Computed values

According to PET-OMat-S+D3(BJ) (machine-learned potential), orthorhombic BaSbBr in Fdd2 has a volume of the conventional unit cell of 915.7 Å³, a number of atoms in the cell of 24 and a volume per atom of 38.15 Å³. According to DFT-PBE, tetragonal InNiO3 in P4mm (remark: not the ground state) has a volume of the conventional unit cell (5 atoms) of 58.94 Å³. At the DFT-r2SCAN level, TiFe12 in I4/mmm shows a volume of the conventional unit cell of 327.3 Å³ and a number of atoms in the cell of 26. At the PET-OMat-S (machine-learned potential) level, monoclinic LiSbS2 in C2/c shows a volume of the conventional unit cell of 344.8 Å³, a number of atoms in the cell of 16 and a volume per atom of 21.55 Å³.